{"formula": "ZrRh3", "sg": "R-3m", "xc": "PBEsol+DMFT", "γ [mJ/(mol K²)]": 8.872}